Computed values

1. triiron silicide (space group Fm3̄m), uniaxial [001] strain of -2.4%: DFT-PBEsol min. optical phonon freq. at Γ (imag. as negative) 265.9 cm^-1
2. AgIn2PSe2 (space group I-4m2), +1% biaxial strain in the (001) plane: DFT-HSE06 min. optical phonon freq. at Γ (imag. as negative) 36.44 cm^-1